Computed values

The (0 0 1) facet of VScSb [Pnma, #62] (t_film = 12.6 Å) was studied in r²SCAN, where its average distance from each atom to its closest neighbor equals 2.725 angstrom, its height difference between the highest and lowest nuclei in the film equals 11.22 angstrom and its minimum nearest-neighbour distance equals 2.569 angstrom.
AlSnBa2 [R3m, #160] (lattice parameters set to Ba2GaAl values) was studied in r²SCAN, where its average distance from each atom to its closest neighbor equals 3.050 angstrom and its ⟨d⟩ from the Sn site to its 3 NNs equals 2.696 angstrom.
CsRbK2Pt2Te4 [C2] (+1% biaxial strain in the (010) plane, other dimensions held) was studied in HSE06, where its average distance from each atom to its closest neighbor equals 3.048 angstrom, its minimum first-shell coordination distance d_min of Pt equals 2.654 angstrom and its largest Pt–ligand distance in the first coordination shell equals 2.666 angstrom.
Within GGA-PBEsol, GdSiO [C2/m, #12] (under uniaxial strain of +2% in the [11-20] direction, other dimensions fixed) is found to have an average distance from each atom to its closest neighbor of 2.317 angstrom, a minimum first-shell coordination distance d_min of Si of 2.406 angstrom and a largest Si–ligand distance in the first coordination shell of 2.421 angstrom.
Within r²SCAN+rVV10, a 2D sheet of 2H-cadmium iodide [P-3m1, #164] (4-layer-thick film) is found to have an average distance from each atom to its closest neighbor of 3.000 angstrom, a vertical distance between the top and bottom atoms of 24.11 angstrom and an average interlayer spacing of 6.887 angstrom.